First-principles data

compound  symmetry  case  functional  work function φ [eV]
trigonal BaLaZn2Ge2  P-3m1  (10-11) facet, Zn-terminated, with Ge beneath  DFT (r2SCAN)  3.17
tetragonal ThMn2B2  I4/mmm  (1 0 3) facet  DFT (r2SCAN)  3.18
orthorhombic Pr2Rh2Cu  Cmce  (0 2 1) facet  DFT-PBEsol  2.56
tetragonal Ta5GaSn2  I4/mcm  (3 2 1) facet  DFT (r2SCAN)  4.45
rhombohedral IrCo2Ag  R-3m  (11-20) facet, film 5.3 angstroms in thickness  DFT (r2SCAN)  4.53
WCo3  P-6m2  (10-11) surface, ending in W over Co  DFT (r2SCAN)  4.46
monoclinic Th5Rh2  C2/c  (1 1 0) facet  DFT (r2SCAN)  3.04
YPd2Si2  -  (100) film, about 8 Å thick, with Pt for the outermost Pd  DFT (r2SCAN)  4.33